Calculated properties

At the r²SCAN level, ordered Mg₀.₅Zn₀.₅O in Imma shows a volume of the unit cell of 304.6 Å³, a number of atoms in the cell of 32 and a volume per atom of 9.518 Å³. At the r2SCAN+D3(BJ) level, HfCl₄ in P2/c shows a conventional cell volume of 268.4 Å³ and a number of formula units Z of 2. According to HISS+SOC, NbWTiC₃ in P3m1 has a volume of the conventional unit cell (Z = 1) of 78.00 Å³. At the r²SCAN level, Zr₄NiSi₄ in C2/m shows a cell volume of 300.6 Å³, a number of formula units Z of 2 and a volume per atom of 16.70 Å³.